trigonal sodium lithium manganese telluride NaLiMnTe₂ (space group P3m1, No. 156) by r2SCAN meta-GGA => unit cell volume (5 atoms) 136.1 Å³, volume per atom 27.21 Å³
orthorhombic intermetallic Ag₂InBi₃ (space group Amm2, No. 38) by r2SCAN meta-GGA => unit cell volume 319.6 Å³, number of formula units Z 2
monoclinic zirconium titanium molybdenum oxide ZrTiMoO₆ (space group Cm, No. 8) by PET-OMat-S (machine-learned potential) => unit-cell volume 198.1 Å³, number of atoms in the cell 18
rutile SnO2 (space group P42/mnm) by CHGNet 0.3.0 (machine-learned potential) => volume of the unit cell 75.57 Å³, number of atoms in the cell 6
tetragonal calcium platinum gold nitride Ca₂PtAuN (space group P4/mmm, No. 123) by DFT-LDA => cell volume 90.52 Å³, number of atoms in the cell 5
tetragonal NdPt₂SiGe (space group I4mm, No. 107) by DFT (PBEsol) => cell volume V 178.8 Å³, number of formula units Z 2
orthorhombic barium erbium zinc oxide BaEr₂ZnO₅ (space group Pnma, No. 62) by revPBE => unit cell volume (Z = 4) 509.4 Å³
tetragonal Cs₂K₂OI₂ (space group I4/mmm, No. 139) by r2SCAN meta-GGA => unit cell volume (Z = 2) 566.9 Å³
tetragonal cesium zinc thallium fluoride CsZnTlF₄ (space group I4mm, No. 107) by DFT (PBEsol) => unit cell volume 252.3 Å³, number of atoms in the cell 14
trigonal lanthanum lead iodide La₂PbI₂ (space group P3̄m1, No. 164) by r2SCAN+D3(BJ) => unit cell volume (Z = 1) 204.2 Å³
tetragonal LiCuHgSiS₄ (space group I4̄, No. 82) by r2SCAN+SOC => volume of the conventional unit cell (16 atoms) 316.5 Å³
ZnCd4Se2Te3 (space group Cm) by Stillinger-Weber (force field) => unit cell volume (20 atoms) 603.5 Å³, volume per atom 30.18 Å³
trigonal intermetallic Fe₂Co (space group P3̄m1, No. 164) by MACE-MPA-0 (machine-learned potential) => cell volume V 35.21 Å³, number of atoms in the cell 3
tetragonal intermetallic AgCu₂Al (space group P4mm, No. 99) by r2SCAN meta-GGA => unit cell volume (Z = 1) 54.61 Å³, volume per atom 13.65 Å³
tetragonal AIS by HSE06 hybrid DFT => unit cell volume 397.1 Å³, number of formula units Z 4
rhombohedral niobium molybdenum sulfide Nb₃MoS₈ (space group R3m, No. 160) by rVV10 => volume of the unit cell (hexagonal axes, 36 atoms) 703.6 Å³
monoclinic silver vanadium oxide AgVO₄ (space group C2/c, No. 15) by r2SCAN+U => volume of the unit cell (24 atoms) 389.8 Å³
monoclinic Si₆C₃SnGe₂ (space group Cm, No. 8) by r2SCAN meta-GGA => cell volume V 396.6 Å³, number of atoms in the cell 24
rhombohedral C₄Si (space group R3m, No. 160) by PET-MAD-S 1.6+D3(BJ) (machine-learned potential) => cell volume V (hexagonal axes, Z = 6) 223.3 Å³, volume per atom 7.442 Å³
monoclinic intermetallic Sc₄FePd (space group C2/c, No. 15) by r2SCAN meta-GGA => volume of the conventional unit cell (24 atoms) 488.6 Å³
C7H8N4Te (space group P21) by rVV10 => unit-cell volume (Z = 2) 437.7 Å³, volume per atom 10.94 Å³
orthorhombic MgZnSiO₄ (space group Imma, No. 74) by DFT (PBE) => unit-cell volume (28 atoms) 275.9 Å³
B2 AlNi (space group Pm-3m) by DFT (PBE) => volume of the unit cell (Z = 1) 24.23 Å³
orthorhombic barium aluminum selenide BaAl₂Se₄ (space group Cccm, No. 66) by r2SCAN+rVV10 => volume of the unit cell (28 atoms) 800.2 Å³